First-principles data

Compound & Symmetry & Theory & Lowest zone-centre optic mode frequency (negative when imaginary) [cm⁻¹] & Average linear thermal expansion coefficient at room temperature [ppm/°C] & Grüneisen γ(300 K) & C_p(300 K) [J/(mol K)] & Standard entropy at 298.15 K [J/(mol K)] \\
\hline
monoclinic ordered Ga₀.₄Al₀.₆Sb & C2, no. 5 & r2SCAN & 73.94 & 5.259 & 0.663 & 46.38 & 68.72 \\